Simulation summary

1. Mn4GeC2As in P-6m2: DFT-PBEsol (remark: other calculations of this phase find no net moment) magnetic moment per formula unit 6.73 μB
2. TlGeIO6 in P312: DFT-r2SCAN magnetic moment per formula unit 0.00 μB
3. HfCs₂O₃ in Cmce: DFT-HSE06 magnetic moment per formula unit 0.00 μB
4. Ba3In2PuO9 in P-3m1: DFT-r2SCAN magnetic moment per formula unit 0.00 μB
5. BaNiO2 in P3121: DFT-HSE06 magnetic moment per formula unit 2.0 μB
6. CsCrGeTe3 in P21/m: r²SCAN+rVV10 magnetic moment per formula unit 3.0 μB
7. SmLiO₂ in C2/m: DFT-r2SCAN (remark: 4f moments left out) magnetic moment per formula unit 0.00 μB
8. MnTe₂ in P6₃/mmc: DFT-HSE06 (remark: not the ground state) magnetic moment per formula unit 3.31 μB
9. Al₂₄Sc₇YN₃₂ in Cmm2: r²SCANh magnetic moment per formula unit 0.00 μB
10. SnCd₄Zr₅B₈ in R3m: DFT-PBEsol magnetic moment per formula unit 0.00 μB
11. V₂BiTe₃I in P3m1: r²SCAN+D4 magnetic moment per formula unit 0.00 μB
12. Co3Ni2AgIn2 in R3m: BEEF-vdW (remark: another spin order may be lower) magnetic moment per formula unit 4.88 μB
13. PtCoFe₂ in I4̄m2: DFT-HSE06 (remark: another spin order may be lower) magnetic moment per formula unit 8.69 μB
14. RhAs in Pnma: DFT-HSE06 magnetic moment per formula unit 0.00 μB
15. Bi₃LaS₆ in Pmn2₁: r²SCAN+rVV10 magnetic moment per formula unit 0.00 μB
16. NbMnBr₆ in Pnnm: r²SCAN+U+rVV10 (remark: the magnetic order is undecided) magnetic moment per formula unit 4.0 μB
17. PbCdBa₂ in Fm3̄m: r²SCAN+rVV10 magnetic moment per formula unit 0.00 μB
18. Sn₄OSe₃ in Pmn2₁: r²SCAN+rVV10 magnetic moment per formula unit 0.00 μB
19. Mn3Ge in Pm-3m: DFT-PBEsol (remark: other calculations of this phase find no net moment) magnetic moment per formula unit 5.01 μB
20. BeLiP in R3m: r²SCAN+rVV10 magnetic moment per formula unit 0.00 μB
21. SrMnTeO6 in P312: DFT-r2SCAN (remark: other calculations of this phase find no net moment) magnetic moment per formula unit 3.00 μB
22. Hf4ZrN6 in Cmcm: DFT-r2SCAN magnetic moment per formula unit 0.00 μB
23. L10 PdMn: r²SCAN+SOC (remark: not the ground state) magnetic moment per formula unit 4.60 μB
24. TiBaO in P4/nmm: DFT-r2SCAN magnetic moment per formula unit 0.00 μB